Computed values

Compound & Space group & Case & Method & Energy difference ΔE with respect to the Imm2 arrangement having 100% dissimilar-atom pairs [meV/atom] \\
\hline
Li$_3$TaNb$_2$Co$_3$Al$_3$ & Imm2 & ordered, space group Imm2, 33% unlike pairs & SevenNet-0 (machine-learned potential) & 31.89 \\